Formula & Symmetry & Theory & Remark & Excess enthalpy over a mechanical mixture of C2/m Sr5MgS6 and C2/m Sr5MgSe6 [meV atom⁻¹] \\
\hline
monoclinic Sr5MgSe4S2 & C2/m & PBEsol & doubtful: the cell and its end members may not have kept one structure & 7.146 \\